Calculated properties

r²SCAN run on alpha-manganese gallium sulfide finished: mean Mn on-site force constant = 68 N/m, mean Ga on-site force constant = 183 N/m, mean S on-site force constant = 141 N/m
r²SCAN+SOC run on monoclinic Bi2AsS2 in C2/m, monoclinic, hole-type charge carriers (remark: The undoped crystal's own electrons and holes change the coefficient by 10 μV/K or more up to 10¹⁹ per cm³ at 300 K, up to 10¹⁹ at 600 K and up to 10²⁰ at 900 K, and the second set's often at heavier doping and lower temperature too. Those values, of which some even have their sign reversed, hang on the gap, and on giving electrons and holes the same relaxation time. r2SCAN usually makes a gap too narrow. HSE06 gives these bands a gap of 0.12 eV) finished: highest power factor normalised by the relaxation time at 600 K with a Seebeck coefficient of magnitude no less than 100 microvolts per K = 5.0 ×10¹⁰ W/(m K² s)
r²SCAN run on tetragonal Y2Sc2O in P4/mmm, tetragonal, (100) facet, YScO termination above YSc and, on the other side, YSc termination above YScO finished: average surface energy = 1.08 J m⁻², directionally averaged mean tensile surface stress f = 1.3 N/m
r²SCAN run on orthorhombic TbNi4Si in Cmmm, orthorhombic finished: critical temperature T_c (Coulomb pseudopotential μ* = 0.10, 4f moments excluded) = 0.00 K, critical temperature T_c (Coulomb pseudopotential μ* = 0.16, 4f moments excluded) = 0.00 K
r²SCAN run on orthorhombic CsTlPdBr4 in Pmmm, orthorhombic finished: E_g (r2SCAN, no SOC) = 1.39 eV
PET-OMat-S (machine-learned potential) run on monoclinic Pb3SeTe2 in C2/c, monoclinic, (010) facet, 20.2-Å-thick slab finished: surface energy σ = 0.30 J m⁻²
r²SCAN run on orthorhombic Ca2Rh5B4 in Fmmm, orthorhombic, V_Ca[0] center, at the Ca-rich extreme finished: formation energy E_f = 3.52 eV
HISS run on orthorhombic IrRuSi2 in Pmn21, orthorhombic finished: computed bandgap = 0.00 eV